Simulation summary

Q: What does r2SCAN give for La2YMg2 intermetallic (space group R-3m)?
A: The unit cell volume (hexagonal axes) is 469.5 Å³, the number of atoms in the cell is 15 and the volume per atom is 31.30 Å³.

Task: estimate the r2SCAN result for PdCuAsS (space group P4/nmm).
Answer: unit cell volume (8 atoms) 165.6 Å³

Task: estimate the PBEsol result for ordered ZrNb0.5Ta0.5N2 (space group Pmm2).
Answer: unit cell volume 88.51 Å³ and number of atoms in the cell 8

Q: What does HSE12s give for MoAl5 intermetallic (space group P321)?
A: The unit cell volume (Z = 10) is 906.6 Å³.

Q: What does HSE06 give for Ni4Cu5Al3 intermetallic (space group P3m1)?
A: The unit cell volume is 140.9 Å³ and the number of atoms in the cell is 12.

Task: estimate the LDA result for NbRu2Ir intermetallic (space group P4/mmm).
Answer: unit cell volume (4 atoms) 56.52 Å³

Q: What does MACE-MPA-0 (machine-learned potential) give for AgTe (silver telluride) (space group F-43m)?
A: The unit cell volume is 259.8 Å³ and the number of atoms in the cell is 8.

Task: estimate the r2SCAN result for KCaBN2 (space group I-4m2).
Answer: unit cell volume (Z = 2) 206.6 Å³

Q: What does r2SCAN give for Hf4PdAg intermetallic (space group Cmmm)?
A: The unit cell volume (12 atoms) is 238.1 Å³.

Q: What does rev-vdW-DF2 give for SnSeHBr (space group R3m)?
A: The unit cell volume (hexagonal axes) is 239.1 Å³ and the number of atoms in the cell is 12.

Task: estimate the r2SCAN result for CdIr2Sn2 intermetallic (space group P-3m1).
Answer: unit cell volume (5 atoms) 96.93 Å³

Q: What does r2SCAN give for Zr3FeH8 (zirconium iron hydride) (space group Pm-3m)?
A: The unit cell volume (12 atoms) is 102.1 Å³.

Task: estimate the SevenNet-l3i5 (machine-learned potential) result for RuSnPb intermetallic (space group Ima2).
Answer: unit cell volume 258.5 Å³ and number of formula units Z 4

Q: What does PBEsol give for Li2ScAlO4 (lithium scandium aluminum oxide) (space group I-42m)?
A: The unit cell volume (Z = 2) is 174.5 Å³.

Q: What does LDA give for IrSbTe (space group P2_13)?
A: The unit cell volume (12 atoms) is 255.6 Å³.

Q: What does r2SCAN+U give for PbLa16Ni7Ir8O48 (space group P-1)?
A: The unit cell volume is 1011 Å³ and the number of atoms in the cell is 80.

Task: estimate the r2SCAN+U result for Co2P2O7 (space group P21/c).
Answer: unit cell volume 236.9 Å³ and number of atoms in the cell 22

Q: What does MS2 give for zinc blende SiC?
A: The unit cell volume (8 atoms) is 82.37 Å³.

Q: What does r2SCAN give for Li3Ag4AuSi4P8 (space group P2)?
A: The unit cell volume (Z = 1) is 361.4 Å³.

Task: estimate the rev-vdW-DF2 result for TaNb6PdSe (tantalum niobium palladium selenide) (space group P4/nmm).
Answer: unit cell volume (18 atoms) 322.2 Å³

Q: What does rev-vdW-DF2 give for SnInBiSe (tin indium bismuth selenide) (space group P3m1)?
A: The unit cell volume (Z = 1) is 134.3 Å³.

Task: estimate the r2SCAN result for CsAgO (space group I4/mmm).
Answer: unit cell volume 653.7 Å³, number of atoms in the cell 24 and volume per atom 27.24 Å³

Q: What does PBEsol give for LiCdSb (lithium cadmium antimonide) (space group F-43m)?
A: The unit cell volume (12 atoms) is 289.9 Å³.

Task: estimate the PBE result for HfGeSi (space group Fdd2).
Answer: unit cell volume (Z = 8) 409.5 Å³

Q: What does PBEsol give for CaTiMoO6 (calcium titanium molybdenum oxide) (space group P312)?
A: The unit cell volume (Z = 1) is 112.2 Å³ and the volume per atom is 12.47 Å³.

Task: estimate the r2SCAN result for BaGe5 (barium germanide) (space group P6/mmm).
Answer: unit cell volume (6 atoms) 137.6 Å³

Q: What does r2SCAN+rVV10 give for AgCu2ZrCl8 (space group P-1)?
A: The unit cell volume (Z = 1) is 281.5 Å³.

Task: estimate the PBEsol result for ScGaN2 (scandium gallium nitride) (space group P2/m).
Answer: unit cell volume 123.9 Å³ and number of formula units Z 3

Task: estimate the PBE+D3(BJ) result for NbSe2Br2 (space group C2/m).
Answer: unit cell volume (Z = 4) 502.5 Å³ and volume per atom 25.13 Å³

Task: estimate the r2SCAN result for Ca3AsF3 (space group P2_1/m).
Answer: unit cell volume (14 atoms) 299.4 Å³ and volume per atom 21.39 Å³

Q: What does SevenNet-0 (machine-learned potential) give for Rb2MgF2I2 (space group I4/mmm)?
A: The unit cell volume (Z = 2) is 407.0 Å³.

Q: What does MACE-MPA-0 (machine-learned potential) give for Ba2IrInO6 (space group C2/m)?
A: The unit cell volume (20 atoms) is 289.3 Å³.